Computed values

wülfingite (zinc dihydroxide) (T = 300 K) was studied in r²SCAN, where its lattice thermal conductivity (a) equals 5.5 W/(m K), its lattice thermal conductivity (b) equals 5.9 W/(m K) and its lattice thermal conductivity (c) equals 6.5 W/(m K).